Calculated properties

AlCuPu [P6̄2m]; r2SCAN meta-GGA; cell volume (9 atoms): 171.7 Å³
In₂O₉Y₄ [Cm]; r2SCAN meta-GGA; volume of the unit cell: 399.8 Å³; number of formula units Z: 2; volume per atom: 13.33 Å³
wurtzite copper(I) iodide; MACE-MPA-0+D3(BJ) (machine-learned potential); unit cell volume: 106.5 Å³; number of atoms in the cell: 4
Ti2As [P4/nmm]; r2SCAN+rVV10; volume of the conventional unit cell: 94.41 Å³; number of formula units Z: 2
Li₂MgS₃SeZr [Pm]; r2SCAN meta-GGA; conventional cell volume (8 atoms): 149.2 Å³
Ag₂BaSnTe₄ [I222]; HISS; unit cell volume (Z = 2): 556.5 Å³; volume per atom: 34.78 Å³
Nb₂RuTa₂ [I4/mmm]; DFT (PBEsol); volume of the conventional unit cell: 166.3 Å³; number of formula units Z: 2
BaMgOS [P6₃mc]; SevenNet-l3i5 (machine-learned potential); volume of the unit cell: 185.7 Å³; number of atoms in the cell: 8
ordered Sc₀.₅Ga₀.₅N [R3̄m]; DFT (PBEsol); volume of the unit cell (hexagonal axes, 12 atoms): 123.6 Å³
Ba₂O₆SnTi [Fm3̄m]; PET-OMat-S (machine-learned potential); unit cell volume (Z = 4): 555.9 Å³; volume per atom: 13.90 Å³
La2PtGe3 [Fmmm]; r2SCAN meta-GGA; volume of the conventional unit cell: 1116 Å³; number of atoms in the cell: 48
CSi₂W₂Y [P4/mmm]; PBEsol+SOC; conventional cell volume: 92.07 Å³; number of formula units Z: 1